DFT results

## C22H20F4I2N4O2 [P-1, triclinic]
r²SCAN+rVV10 results
nearest-neighbour C–I distance: 2.11 Å

## K3GaS3 [P2_1/c, monoclinic]
r²SCAN+rVV10 results
energy above the hull (EAH): 0.0 meV/atom
cohesion energy: 3.48 eV atom⁻¹
ρ_calc: 2.48 g/cm^3